Simulation summary

With DFT (PBEsol), we obtain for Co2 Pt1 (space group P-3m1) a magnetic moment per formula unit of 3.69 μB.
With r2SCAN meta-GGA, we obtain for Cr4 Fe1 Nb5 (space group P4/mmm) a total magnetic moment per formula unit of 3.01 μB.
With r2SCAN meta-GGA, we obtain for C5 Nb5 Ti1 (space group C2/m) a net magnetic moment per formula unit of 0.00 μB.
With r2SCAN meta-GGA, we obtain for Mg1 Ni1 Y1 (space group P-62m) a net moment of 0.00 μB per formula unit.
Calculations on Co1 Pd2 Pt1 (space group I-4m2) with DFT (PBEsol) (remark: another spin order may be lower) yield a total spin moment of 2.89 μB/formula unit.
Calculations on Be3 Cd1 S4 (space group R3m) with r2SCAN meta-GGA yield a magnetic moment of 0.00 μB/formula unit.
With r2SCAN meta-GGA, we obtain for WNiB2 (space group Pnma) a net magnetic moment of 0.00 μB per formula unit.
Calculations on As3 K1 O12 Zr2 (space group R-3c) with r2SCAN+rVV10 yield a net moment per formula unit of 0.00 μB.